Simulation summary

Crystal & Space group & System & Theory & Remark & Electronic specific-heat coefficient γ [mJ/(mol K²)] \\
\hline
Y$_3$Fe$_2$Cd & #123 & on the lattice of Y3Fe2Zn & PBEsol+DMFT & - & 45.558 \\
WTa$_3$Co$_7$Cu & #156 & - & PBEsol+DMFT & - & 71.69 \\
Fe$_3$Sn$_2$ & #166 & +3% biaxial strain in the (0001) plane, other dimensions held & PBEsol+DMFT & - & 136.40 \\
RuPdNi$_2$B$_2$ & #42 & -2.4% biaxial strain in the (010) plane & PBEsol+DMFT & - & 7.176 \\
dicobalt nitride (Co2N) & #60 & - & PBEsol+DMFT & - & 12.537 \\
FeCoB2 & Amm2 & - & PBEsol+DMFT & - & 8.816 \\
Cu$_2$NiO$_2$ & #166 & - & PBEsol+DMFT & - & 11.190 \\
SnMoSe$_4$ & #8 & sheet, 1 layer & PBEsol+DMFT & - & 5.262 \\
Ni12AlAgCu2 & P-1 & +3% biaxial strain in the (010) plane & PBEsol+DMFT & - & 176.6 \\
TaPt$_2$Si$_3$ & - & (010) film, about 9 Å thick (on the ordered crystal's own axes), with Ti for the outermost Ta & PBEsol+DMFT & - & 7.614 \\
V$_3$C$_2$N & #71 & +1% biaxial strain in the (001) plane & PBEsol+DMFT & - & 12.120 \\
LuFe2CoC & P4/mmm & on the lattice of ScFe2CoC & PBEsol+DMFT & doubtful: a control may not isolate what it is meant to, or may not be quite as described & 25.935 \\